{"formula": "SnPd2Ba", "sg": "Pnma", "case": "(210) facet", "xc": "r²SCAN", "surface energy γ [J m⁻²]": 0.76}
{"formula": "AlAcO3", "sg": "Pm-3m", "case": "(210) facet", "xc": "r²SCAN", "surface energy γ [J m⁻²]": 1.62}
{"formula": "GeSi4C5", "sg": "I-4", "case": "(101) facet", "xc": "r²SCAN", "remark": "may be polar", "surface energy γ [J m⁻²]": 3.35}
{"formula": "SnSe3", "sg": "P21/m", "case": "(100) surface, 11.1 Å film", "xc": "HSE06", "remark": "doubtful: it includes the strain energy of another functional's geometry", "surface energy γ [J m⁻²]": 0.05}
{"formula": "PtHfSi2", "sg": "Pmn21", "case": "(010) facet, 17.1 Å film", "xc": "PBEsol", "surface energy γ [J m⁻²]": 2.02}
{"formula": "TiLaAsO2", "sg": "Cmcm", "case": "(112) facet, top layer O, then La", "xc": "r²SCAN", "surface energy γ [J m⁻²]": 0.92}
{"formula": "Sc2AsS", "sg": "R-3m", "case": "(0001) facet, top layer a half-occupied layer of S, then Sc", "xc": "r²SCAN", "surface energy γ [J m⁻²]": 1.31}
{"formula": "Nb5Se4", "sg": "I4/m", "case": "(001) facet, 6.8 Å film", "xc": "PET-MAD-S 1.6 (machine-learned potential)", "surface energy γ [J m⁻²]": 1.35}
{"formula": "Sn4HfMg3I18", "sg": "P3", "case": "(0001) facet", "xc": "r²SCAN", "surface energy γ [J m⁻²]": 0.02}
{"formula": "Li2HCl", "sg": "R-3m", "case": "(11-20) facet, 11.6 Å film", "xc": "PBEsol", "surface energy γ [J m⁻²]": 0.33}
{"formula": "TiBa3O5", "sg": "I4/mcm", "case": "(101) facet", "xc": "r²SCAN", "remark": "may be polar", "surface energy γ [J m⁻²]": 0.93}
{"formula": "Pt6Co5W", "sg": "Cmmm", "case": "(010) facet, 11.3 Å film", "xc": "r2SCAN+rVV10", "surface energy γ [J m⁻²]": 2.59}
{"formula": "InSc4N3", "sg": "P63/mmc", "case": "(10-10) facet", "xc": "r2SCAN+rVV10", "surface energy γ [J m⁻²]": 1.71}
{"formula": "V2CaO6", "sg": "C2/c", "case": "(001) facet, 5.6 Å film", "xc": "HSE06", "surface energy γ [J m⁻²]": 0.43}
{"formula": "Sc4O4S3", "sg": "Amm2", "case": "(100) facet, top layer a half-occupied layer of ScO, then S", "xc": "r²SCAN", "surface energy γ [J m⁻²]": 0.98}
{"formula": "Bi4GeSe7", "sg": "P-3m1", "case": "(10-13) facet", "xc": "r2SCAN+rVV10", "surface energy γ [J m⁻²]": 0.45}